Calculated properties

Rb3TaSeTe3 (space group R3m, no. 160) was studied in N12, where its mean high-frequency relative permittivity equals 4.520 and its long-wavelength refractive index n∞ averaged over polarisation directions equals 2.126.
CsGaAsH (space group P3m1, no. 156) was studied in r2SCAN (remark: doubtful: two programs disagree under PBEsol), where its mean high-frequency relative permittivity equals 7.192 and its long-wavelength refractive index n∞ averaged over polarisation directions equals 2.682.